Simulation summary

crystal & space group & theory & result \\
\hline
HfTiTaSn & P4mm, No. 99 & DFT (PBEsol) & unit cell volume 75.70 Å³; number of atoms in the cell 4; volume per atom 18.93 Å³ \\
SrWON$_2$ & Pna2$_1$, No. 33 & rev-vdW-DF2 & volume of the conventional unit cell (Z = 4) 259.6 Å³ \\
AlB2-type hafnium diboride & - & r²SCAN-L & cell volume (3 atoms) 29.85 Å³ \\
Zn$_{10}$SSe$_8$Te & Cm, No. 8 & PET-MAD-S 1.6 (machine-learned potential) & unit cell volume (40 atoms) 917.4 Å³ \\